* B6 Sc2 V1 [P6/mmm, hexagonal]: r2SCAN B_0 211 GPa
* C2H10Li2N2O8S2 [C2/c, monoclinic]: r2SCAN+rVV10 B_0 36 GPa
* C1 Co1 Hf1 [P-62m, hexagonal]: r2SCAN B_0 251 GPa
* ZrMoSi [I4/mmm]: PET-OMat-S (machine-learned potential) B_0 172 GPa